{"formula": "WSi₂N₄", "sg": "P6₃/mmc", "xc": "DFT-r2SCAN", "unit cell volume (14 atoms) [Å³]": 146.4}
{"formula": "Ga3P2As", "sg": "P3m1", "xc": "PET-OMat-S (machine-learned potential)", "volume of the conventional unit cell (6 atoms) [Å³]": 130.8}
{"formula": "Li₂PbCdBr₆", "sg": "R3", "xc": "r2SCAN+rVV10", "cell volume (hexagonal axes) [Å³]": 817.5, "number of formula units Z": 3}
{"formula": "AcZn₂PAs₄", "sg": "I-42m", "xc": "DFT-r2SCAN", "conventional cell volume (16 atoms) [Å³]": 375.5}
{"formula": "Cu4In", "sg": "I4/m", "xc": "DFT-r2SCAN", "unit cell volume [Å³]": 133.6, "number of formula units Z": 2}
{"formula": "Pb₂HfSnO₆", "sg": "P4mm", "xc": "MACE-MPA-0 (machine-learned potential)", "unit cell volume (Z = 1) [Å³]": 144.0}
{"formula": "InGaAl₂Sb₄", "sg": "P-4m2", "xc": "PET-MAD-S 1.6 (machine-learned potential)", "cell volume V [Å³]": 245.4, "number of formula units Z": 1, "volume per atom [Å³]": 30.68}
{"formula": "CdSnBr₆", "sg": "P-3", "xc": "DFT-PBEsol", "volume of the conventional unit cell (Z = 3) [Å³]": 758.4}
{"formula": "RuNiPt₄", "sg": "Amm2", "xc": "DFT-PBEsol", "volume of the unit cell [Å³]": 169.6, "number of atoms in the cell": 12}
{"formula": "KPtF₆ (potassium hexafluoroplatinate(V))", "sg": "R-3", "xc": "SevenNet-0 (machine-learned potential)", "cell volume V (hexagonal axes) [Å³]": 370.6, "number of formula units Z": 3}
{"formula": "GdTh2OsSb2", "sg": "P63/mmc", "xc": "r2SCAN+rVV10", "cell volume (Z = 2) [Å³]": 346.4}
{"formula": "SnGeSi₂O₈", "sg": "Imm2", "xc": "DFT-r2SCAN", "unit cell volume [Å³]": 221.9, "number of formula units Z": 2}
{"formula": "beta-MgAgSb", "sg": "P4/nmm", "xc": "r2SCAN+rVV10", "volume of the conventional unit cell (Z = 2) [Å³]": 131.2}
{"formula": "ZnSnP₂ (zinc tin phosphide)", "sg": "R-3m", "xc": "r2SCAN+rVV10", "unit cell volume (hexagonal axes, 120 atoms) [Å³]": 2678}
{"formula": "Zn₄SiIBr₃", "sg": "P-43m", "xc": "DFT-PBE", "unit cell volume (9 atoms) [Å³]": 271.0, "volume per atom [Å³]": 30.11}
{"formula": "Rb₂TlGe₂Cl₇", "sg": "C2/m", "xc": "r2SCAN+rVV10", "unit cell volume (Z = 2) [Å³]": 716.6}
{"formula": "Ru3Co2Ni5", "sg": "R-3m", "xc": "DFT-PBEsol", "unit cell volume (hexagonal axes) [Å³]": 340.9, "number of atoms in the cell": 30, "volume per atom [Å³]": 11.36}
{"formula": "K2V3O8", "sg": "P4bm", "xc": "r2SCAN+U", "conventional cell volume (Z = 2) [Å³]": 415.7}
{"formula": "Rh (rhodium)", "xc": "DFT-PBEsol", "unit-cell volume [Å³]": 54.14, "number of atoms in the cell": 4, "volume per atom [Å³]": 13.54}
{"formula": "TaWIrPt₅", "sg": "Amm2", "xc": "r2SCAN+rVV10", "conventional cell volume (16 atoms) [Å³]": 242.5}
{"formula": "cubic cesium tin chloride", "xc": "PBEsol+D3(BJ)", "cell volume (5 atoms) [Å³]": 163.0}
{"formula": "Co4NiCu", "sg": "P3m1", "xc": "SCAN", "unit-cell volume [Å³]": 63.70, "number of atoms in the cell": 6}
{"formula": "SrCaO₂", "sg": "P4/mmm", "xc": "rigid-ion Morse (force field)", "volume of the conventional unit cell [Å³]": 61.35, "number of formula units Z": 1}
{"formula": "Nb₃TiC₂Ge₂", "sg": "P3m1", "xc": "rMS-RPBEl", "cell volume V [Å³]": 112.4, "number of atoms in the cell": 8, "volume per atom [Å³]": 14.06}